{"compound": "Y2Pt4InAl3", "space_group": "P-4m2, No. 115", "method": "DFT-r2SCAN", "states at the Fermi level [per eV per atom]": 0.53}
{"compound": "Sc2Se3 (scandium sesquiselenide)", "space_group": "Fddd, No. 70", "system": "cobalt substitutional on scandium, on the 16g position, fractional coordinates 0.12, 0.12, 0.04", "method": "DFT-HSE06", "transition level above valence band (0/-1) [eV]": 0.01, "transition level below conduction band (0/-1) [eV]": 1.45}
{"compound": "CsHSb2MoO9", "space_group": "P21/c", "method": "mBEEF", "electron effective mass [electron masses]": 3.54}
{"compound": "La4Mg5Co2", "space_group": "P2/m, No. 10", "method": "DFT-r2SCAN", "elastic constant (C46) [GPa]": -0.8}
{"compound": "CdAs2 (cadmium diarsenide)", "space_group": "I4_122, No. 98", "method": "r2SCAN and r2SCAN+rVV10", "remark": "signs depend on the cell's orientation", "ions' part of the Pockels coefficient (r41) [pm/V]": -0.41}
{"compound": "beta-silyl rubidium", "method": "DFT-r2SCAN", "elastic constant (C11) [GPa]": 22.4, "elastic constant (C12) [GPa]": 11.2, "elastic constant (C13) [GPa]": 3.6, "elastic constant (C22) [GPa]": 20.1, "elastic constant (C23) [GPa]": 3.6, "elastic constant (C33) [GPa]": 27.6}
{"compound": "C11H17Cl3O4", "space_group": "P21", "method": "r2SCAN+rVV10", "electron density of states mass [m_e]": 10, "effective density of conduction states at 300 K [per cm³]": 8.5e+20, "distance to the next conduction band [eV]": 0.00, "hole mass [m_e]": 13, "hole density of states mass [m_e]": 9.8, "effective density of valence states at 300 K [per cm³]": 7.6e+20}
{"compound": "ZnxMg1−xAl2O4 (x = 0.125)", "space_group": "Fd-3m, No. 227", "system": "chemically disordered alloy", "method": "DFT-HSE06", "computed band gap with spin-orbit coupling [eV]": 6.93, "computed gap bowing [eV]": 0.94}
{"compound": "SnP3O9", "space_group": "P312, No. 149", "method": "DFT-HSE06", "computed band gap [eV]": 4.65}
{"compound": "La2MgRh3Sn4", "space_group": "P-4m2, No. 115", "method": "DFT-r2SCAN", "states at the Fermi level per eV per atom of its element (La 5d)": 0.76, "states at the Fermi level per eV per atom of its element (La 4f)": 0.092, "states at the Fermi level per eV per atom of its element (Rh 4d)": 0.69, "states at the Fermi level per eV per atom of its element (Sn 5s)": 0.028, "states at the Fermi level per eV per atom of its element (Sn 5p)": 0.51}
{"compound": "TiSnS2Se2", "space_group": "Cm", "method": "PBEsol+DMFT", "computed band gap [eV]": 0.00}
{"compound": "Ba5Hf4S13", "space_group": "I4/mmm, No. 139", "method": "HSE06 with spin–orbit coupling", "undoped conductivity over relaxation time (a, 900 K) [×10¹⁸ per Ω m s]": 0.0040}
{"compound": "MoCoRu2", "space_group": "P4/mmm, No. 123", "method": "DFT-r2SCAN", "electrons per atom (filled shells, Mo 4d)": 5.1, "band centre from the Fermi level (filled shells, Mo 4d) [eV]": -3.36, "electrons per atom (filled shells, Co 3d)": 7.7, "band centre from the Fermi level (filled shells, Co 3d) [eV]": -2.30, "electrons per atom (filled shells, Ru 4d)": 7.2, "band centre from the Fermi level (filled shells, Ru 4d) [eV]": -3.12}
{"compound": "FrMoBr6", "space_group": "C2/c, No. 15", "method": "r2SCAN+U+rVV10 shifted to the HSE06 gap", "refractive index at 589 nm (at 19° from a)": 1.44, "refractive index at 589 nm (along b)": 1.51, "refractive index at 589 nm (at 31° from c)": 2.20}
{"compound": "Ac(CN2)Br", "space_group": "P2_1/m, No. 11", "method": "DFT-r2SCAN", "electron effective mass [electron masses]": 1.30}
{"compound": "TlTa(PO4)2", "space_group": "P-3m1, No. 164", "method": "DFT-r2SCAN", "formation energy [eV per atom]": -2.47}
{"compound": "monoclinic hafnium(IV) oxide", "system": "aluminum substitutional on hafnium", "method": "PBE0", "transition level above valence band (0/-1) [eV]": 1.22}
{"compound": "Pa2Co6B", "space_group": "Fm-3m", "method": "r2SCAN, for the best-conducting or the mean polarisation", "remark": "above a zero of ε1 at 0.41 eV that is too damped to count", "energy of the lowest plasmon for the best-conducting or the mean polarisation [eV]": 14.62}
{"compound": "Pb2Bi2S5", "system": "sheet", "method": "sX-LDA", "computed smallest direct gap [eV]": 1.162}
{"compound": "Mg3Nb6O11", "space_group": "P-3m1, No. 164", "method": "DFT-r2SCAN", "lattice thermal conductivity in its best direction at 300 K by the Boltzmann equation in r2SCAN [W/(m K)]": 19.30, "rise in the lattice thermal conductivity in r2SCAN at 300 K with one isotope of each element [%]": 1.2}
{"compound": "BaLaZnRuO6", "space_group": "I-4, No. 82", "method": "DFT-r2SCAN", "mean spins with what they induce (Ru) [μB]": 3}
{"compound": "SrPt4ZnSb", "space_group": "R-3, No. 148", "method": "DFT-r2SCAN", "remark": "metallic, and in good metals electrons carry most of the heat", "bulk over shear modulus": 3.22, "longitudinal sound speed [km/s]": 3.93, "transverse sound speed [km/s]": 1.84, "mean sound speed [km/s]": 2.07, "Debye temperature [K]": 233, "minimum lattice thermal conductivity [W/(m K)]": 0.60}
{"compound": "Pd12Au3Al", "space_group": "P4/mmm", "method": "DFT-r2SCAN", "plasma frequency [eV]": 5.12, "rms Fermi velocity [×10⁵ m/s]": 3.82, "resistivity times mean free path [×10⁻¹⁶ Ω m²]": 8.97, "lowest plasma frequency [eV]": 4.88, "highest plasma frequency [eV]": 5.23, "resistivity times mean free path along best axis [×10⁻¹⁶ Ω m²]": 8.76}
{"compound": "Sr4CoRuO8", "space_group": "Cmmm", "method": "r2SCAN+U", "Curie Weiss temperature [K]": 156}